First-principles data

Within SevenNet-0 (machine-learned potential), Ta<sub>3</sub>Pd (Pm-3n) is found to have a unit cell volume (8 atoms) of 140.8 Å³.
Within vdW-DF-C09, InSi<sub>2</sub>NbO<sub>8</sub> (I-4m2) is found to have a unit-cell volume (Z = 2) of 257.8 Å³.
Within DFT-PBE, PdPt<sub>3</sub>Ge<sub>2</sub>Si<sub>2</sub> (Pm) is found to have a unit cell volume (8 atoms) of 128.5 Å³.
W<sub>2</sub>AlN<sub>3</sub> (Immm) was studied in SevenNet-0 (machine-learned potential), where its unit cell volume (Z = 2) equals 115.0 Å³.